HgMgS₂ (I4̄2d) by SCAN → conventional cell volume 383.1 Å³, number of formula units Z 4
ZnNi₂Co (I4/mmm) by r²SCAN+rVV10 → conventional cell volume 88.70 Å³, number of formula units Z 2